- monoclinic Li5V(PO4)2F2 [P2_1/c]: HSE06 hybrid DFT sizes of the largest moments within atomic spheres (V) 1.55 μB